DFT results

At the HSE06+D3 level, BiSbTe₂S [R3m] shows a cell volume (hexagonal axes, Z = 3) of 428.4 Å³ and a volume per atom of 28.56 Å³.
According to r2SCAN+U, NaCaMoF₆ [P3̄1c] has a conventional cell volume (Z = 2) of 260.8 Å³ and a volume per atom of 14.49 Å³.
According to HSE06, MgCoGa [P4/nmm] has a volume of the unit cell of 95.26 Å³, a number of atoms in the cell of 6 and a volume per atom of 15.88 Å³.
According to r²SCAN, Ti₃Ta₂MoB₄ [Amm2] has a unit cell volume (20 atoms) of 235.8 Å³.
According to r²SCAN, tetragonal GdNbO₄ has a cell volume V of 307.0 Å³ and a number of atoms in the cell of 24.
According to PET-MAD-S 1.6 (machine-learned potential), Ca₂BeN₂ [I4/mmm] has a unit cell volume (10 atoms) of 144.7 Å³.
At the r²SCAN level, spinel Y₂MgSe₄ shows a unit cell volume of 1574 Å³ and a number of atoms in the cell of 56.
According to PBEsol, FrMnBr2Cl [Cmcm] (remark: not the ground state) has a volume of the conventional unit cell of 623.5 Å³ and a number of atoms in the cell of 20.
According to PBE, VCo4Ni3Al18 [Cm] has a cell volume V of 741.5 Å³ and a number of atoms in the cell of 52.
At the r2SCAN+rVV10 level, CsAg₂InCl₆ [R3] shows a unit cell volume (hexagonal axes) of 800.4 Å³, a number of formula units Z of 3 and a volume per atom of 26.68 Å³.
According to PBEsol, Sr₂Mn₂ZnPb₃ [I4mm] has a unit cell volume of 438.8 Å³ and a number of atoms in the cell of 16.
According to r2SCAN+rVV10, Sc7Sn2N6 [P63/mmc] has a cell volume of 411.6 Å³, a number of atoms in the cell of 30 and a volume per atom of 13.72 Å³.
At the r2SCAN+D3(BJ) level, Ge₃Ga₃Sb₃SeS₂ [P31m] shows a unit cell volume of 315.5 Å³ and a number of atoms in the cell of 12.
At the LDA level, Ba3SrO4 [Pm-3m] shows a volume of the unit cell of 157.3 Å³, a number of formula units Z of 1 and a volume per atom of 19.66 Å³.
According to r2SCAN+rVV10, Cs3Cd2F7 [P4/mmm] has a conventional cell volume of 464.6 Å³ and a number of formula units Z of 2.
According to MACE-MPA-0 (machine-learned potential), Mg₂NbO₃ [C2/m] has a cell volume (Z = 2) of 125.4 Å³.
At the r2SCAN+rVV10 level, Cs₂SrCuCl₆ [I4/mmm] shows a unit cell volume (20 atoms) of 586.0 Å³.
At the GAM level, LaYFe₂Ge₂Si₄ [Amm2] shows a unit-cell volume (20 atoms) of 315.4 Å³.
At the SevenNet-0 (machine-learned potential) level, cubic BaFeO3 [Pm-3m] shows a conventional cell volume of 65.68 Å³ and a number of formula units Z of 1.
At the PBEsol level, VFe₂Pt₃ [P4/mmm] shows a conventional cell volume (Z = 1) of 81.02 Å³.
At the vdW-DF-cx level, chalcopyrite CuAlTe₂ shows a volume of the conventional unit cell of 435.4 Å³ and a number of atoms in the cell of 16.
At the PBE+D3(BJ) level, ZrS₂ [I4₁/amd] shows a volume of the unit cell (12 atoms) of 273.6 Å³.
According to PBEsol+D3, Al3GaP4 [P-43m] has a unit-cell volume (8 atoms) of 162.1 Å³.
According to SCAN0, SnHgS₂ [R3̄m] has a cell volume V (hexagonal axes, Z = 3) of 316.4 Å³.
At the r2SCAN+U+rVV10 level, MoBrCl₃ [P1̄] shows a unit cell volume of 258.1 Å³ and a number of formula units Z of 2.
According to r2SCAN+rVV10, Mg₂In₂S₅ [P3̄m1] has a unit-cell volume (Z = 1) of 200.2 Å³.
At the r2SCAN+U level, Mg₁₄TiVO₁₆ [Pmmm] shows a unit cell volume (Z = 1) of 303.7 Å³.
At the r2SCAN+rVV10 level, ZrIBr [P6̄m2] shows a unit cell volume of 167.8 Å³ and a number of atoms in the cell of 6.
At the r2SCAN+D3(BJ) level, CaIn₂Ir₄Ge₄ [I4̄2m] shows a unit cell volume of 412.0 Å³, a number of formula units Z of 2 and a volume per atom of 18.73 Å³.
At the r2SCAN+U level, AgCuSbO4 [Imma] shows a unit-cell volume of 359.0 Å³ and a number of formula units Z of 4.
According to HISS, In₃AlN₄ [R3m] has a unit cell volume (hexagonal axes) of 333.4 Å³ and a number of atoms in the cell of 24.
According to r²SCAN, KCo₂Te₂ [I4/mmm] has a conventional cell volume of 251.9 Å³ and a number of atoms in the cell of 10.